Simulation summary

La2Zn4Al3Si (space group P-4m2) / DFT-r2SCAN / imaginary dielectric function ε_2 (interband only) at 0.5 eV 91 / imaginary dielectric function ε_2 (interband only) at 0.75 eV 54 / imaginary dielectric function ε_2 (interband only) at 1 eV 37 / imaginary dielectric function ε_2 (interband only) at 1.25 eV 30 / imaginary dielectric function ε_2 (interband only) at 1.5 eV 29 / imaginary dielectric function ε_2 (interband only) at 2 eV 28
Gd2O6W (space group P212121) / Boltzmann equation in the hybrid HSE06 (remark: without scattering by spins) / κ_lat anisotropy (most conductive over least conductive direction) at T = 300 K in HSE06 1 / κ_L along the lowest-κ_L direction (HSE06, 300 K) 2.95 W/mK / mean phonon thermal conductivity at 300 K from Boltzmann transport with the HSE06 hybrid functional 2.99 W/mK
NaHg2IO6 (space group R-3) / DFT-r2SCAN / main component V_zz of the EFG tensor at O 13.6 ×10²¹ V/m² / O-site field-gradient asymmetry parameter 0.52 / absolute value of the nuclear quadrupole coupling constant of oxygen 8.41 MHz / highest-frequency O NQR line 2.41 MHz
Ba6S14Zn6Zr (space group I4/mcm) / r²SCAN with spin–orbit coupling / spin-splitting energy ΔE (VB) 0.00 meV / linear spin-splitting coefficient for holes 0.00 eV Å / conduction-band spin splitting Δ_c 0.00 meV / CB spin-splitting coefficient α 0.00 eV Å
Ca2HfS2Se2 (space group I4/mmm) / PET-OMat-S (machine-learned potential) / mean atomic volume 25.7 A^3/atom
Cl5RhY4 (space group C2/m) / r²SCAN+rVV10 / energy above the convex hull 54 meV atom⁻¹ / E_coh per atom 4.95 eV per atom / theoretical density 3.93 g/cm^3
Ti4RhPt3 (space group Pm) / DFT-r2SCAN / bulk modulus 182 GPa
Cu2InPd6 (space group C2/m) / DFT-r2SCAN / maximum ρλ over the transport axes 16.8 ×10⁻¹⁶ Ω m²
NaRhS2 (space group P-3m1), +1% uniaxial strain along [11-20] / PBE0 / computed band gap E_g 2.79 eV
AgBi4Pd3Sr2 (space group P-4m2) / r²SCAN+rVV10 / formation energy from the elements -0.57 eV per atom
H-type lanthanum disilicate / DFT-r2SCAN / bulk modulus divided by modulus of rigidity 1.95 / longitudinal wave speed c_L 5.42 km s⁻¹ / shear wave velocity 2.99 km s⁻¹ / mean sound velocity v_m 3.34 km s⁻¹ / Debye temperature T_D 420 K / κ_ph,min 1.1 W/mK
LiSmS2 (space group R-3m) / DFT-r2SCAN / electron effective mass m* 0.47 m₀
film of eulytine-type Bi4Ge3O12(110) on γ-Sr2GeSe4(100) / r²SCAN+rVV10 / shortest interatomic distance across the interface 2.33 Å / interface dipole potential step ΔV 1.14 eV
TcOF2 (space group Pnna) / DFT-r2SCAN / energy above the convex hull 76 meV atom⁻¹ / E_coh per atom 4.77 eV per atom / theoretical density 4.47 g/cm^3
GeKS4Sc (space group P21/m) / r²SCAN+rVV10 shifted to the HSE06 gap / computed offset of the absorption onset above the band gap 0.42 eV / direct absorption edge (α = 10 μm⁻¹) 3.83 eV / direct absorption coefficient at 589 nm 0.00 per μm / η_max of an ideal 0.5 μm thick solar cell (direct transitions only) 3.2 %
La2GaSi (space group Amm2) / DFT-r2SCAN / density of states at the Fermi level 0.50 per eV per atom
NSc3Zn3 (space group Fd-3m) / DFT-r2SCAN / CIE L* 74 / CIE 1976 a* coordinate 5 / yellowness (b*) 7 / C*_ab 9
Cl2Cs2N2O6Pb (space group I41/amd) / DFT-r2SCAN / average on-site force constant of Cs 24 N/m / average on-site force constant of Pb 74 N/m / average on-site force constant of N 925 N/m / average on-site force constant of Cl 35 N/m / average on-site force constant of O 366 N/m
film of cubic PbS(100) on cubic Si(110), lattice match 2 / r²SCAN+rVV10 / work of separation W_sep 1.17 J/m2 / shortest interatomic distance across the interface 2.14 Å / interface dipole potential step ΔV -1.04 eV
As2O8Rb2Zr (space group P-3) / DFT-r2SCAN / number of electrons in occupied 4p states per Rb atom 6.0 / occupied Rb 4p band center relative to the valence band maximum -8.37 eV / number of electrons in occupied 4d states per Zr atom 1.7 / occupied Zr 4d band center relative to the valence band maximum -3.09 eV / number of electrons in occupied 4s states per As atom 0.5 / occupied As 4s band center relative to the valence band maximum -7.74 eV
BaTe7Tl4 (space group C2) / r²SCAN+rVV10 / computed Kane energy E_P of the lowest direct interband transition 0.16 eV
Li5NbO4 (space group Pnma) / DFT-r2SCAN / net magnetic moment μ 0.00 μB per atom
ordered In0.375Ga0.625Sb (space group R3m) / DFT-r2SCAN / lowest optical-branch frequency at the BZ center (negative for an imaginary mode) 21.55 cm⁻¹ / isotropic average of the lattice thermal conductivity tensor at 300 K 12.11 W/mK / phonon thermal conductivity perpendicular to the c-axis at 300 K 13.21 W/mK / lattice contribution to the c-axis thermal conductivity at 300 K 9.903 W/mK / average lattice thermal conductivity of the isotopically pure crystal at 300 K 12.25 W/mK
BaBiLaNiO6 (space group Cm), substitutional P on the Bi site (P_Bi), 1/4 substitution / r²SCAN+rVV10 (remark: doubtful: the cells may be in different spin or electronic states, so their differences needn't come from the stated change) / substitution energy -5.10 eV